r2SCAN gives CrMoN₂ (Pmm2, orthorhombic) (-1% (001) biaxial strain) a density of states within about 0.2 eV of the Fermi energy of 0.590 states/eV per atom and a mean magnitude of the group velocity on the Fermi surface of 3.662 10⁵ m/s.
PBEsol predicts that A15 Mo₃Ir (remark: doubtful) has a density of states within about 0.2 eV of the Fermi energy of 1.093 states/eV per atom.